Simulation summary

r²SCAN gives MgNi4Sn6 (space group I-42m) (remark: metallic, and in good metals electrons carry most of the heat) a Pugh's ratio B/G of 2.88, a speed of sound (longitudinal) of 4.20 km/s, a shear sound velocity of 2.04 km/s, an average sound velocity of 2.30 km/s, a characteristic Debye temperature Θ of 256 K and a minimum lattice thermal conductivity of 0.65 W/(m·K). r²SCAN gives rhombohedral Sc3Ni8Rh (space group R3m, #160) (remark: metallic, and in good metals electrons carry most of the heat) a Pugh's ratio B/G of 2.09, a speed of sound (longitudinal) of 6.02 km/s, a shear sound velocity of 3.25 km/s, an average sound velocity of 3.63 km/s, a characteristic Debye temperature Θ of 460 K and a minimum lattice thermal conductivity of 1.3 W/(m·K). r²SCAN gives hexagonal CaRh6Ge4 (space group P-6m2, #187) (remark: metallic, and in good metals electrons carry most of the heat) a Pugh's ratio B/G of 2.38, a speed of sound (longitudinal) of 5.57 km/s, a shear sound velocity of 2.89 km/s, an average sound velocity of 3.23 km/s, a characteristic Debye temperature Θ of 387 K and a minimum lattice thermal conductivity of 1.0 W/(m·K). r²SCAN predicts that tetragonal RhZnSn (space group P4/nmm, #129) (remark: metallic, and in good metals electrons carry most of the heat) has a Pugh's ratio B/G of 3.67, a speed of sound (longitudinal) of 4.42 km/s, a shear sound velocity of 1.98 km/s, an average sound velocity of 2.23 km/s, a characteristic Debye temperature Θ of 259 K and a minimum lattice thermal conductivity of 0.71 W/(m·K). r²SCAN predicts that TiNb2AlB8 (space group P6/mmm) (remark: metallic, and in good metals electrons carry most of the heat) has a Pugh's ratio B/G of 1.31, a speed of sound (longitudinal) of 9.69 km/s, a shear sound velocity of 5.96 km/s, an average sound velocity of 6.58 km/s, a characteristic Debye temperature Θ of 946 K and a minimum lattice thermal conductivity of 2.8 W/(m·K). r²SCAN gives ilmenite CdTiO3 (space group R-3) a Pugh's ratio B/G of 3.02, a speed of sound (longitudinal) of 6.49 km/s, a shear sound velocity of 3.11 km/s, an average sound velocity of 3.50 km/s, a characteristic Debye temperature Θ of 457 K and a minimum lattice thermal conductivity of 1.4 W/(m·K). When it is measured, the longitudinal speed of sound is 6.49 km/s (ilmenite structure, polycrystal) and the transverse speed of sound is 3.23 km/s (ilmenite structure, polycrystal). r²SCAN gives orthorhombic Sr4Pd3Ga (space group Pmm2, #25) (remark: metallic, and in good metals electrons carry most of the heat) a Pugh's ratio B/G of 2.20, a speed of sound (longitudinal) of 3.34 km/s, a shear sound velocity of 1.77 km/s, an average sound velocity of 1.98 km/s, a characteristic Debye temperature Θ of 193 K and a minimum lattice thermal conductivity of 0.41 W/(m·K). r²SCAN predicts that tetragonal CaMg2MnSe4 (space group I4/mmm, #139) has a Pugh's ratio B/G of 1.56, a speed of sound (longitudinal) of 5.16 km/s, a shear sound velocity of 3.04 km/s, an average sound velocity of 3.36 km/s, a characteristic Debye temperature Θ of 358 K and a minimum lattice thermal conductivity of 0.80 W/(m·K).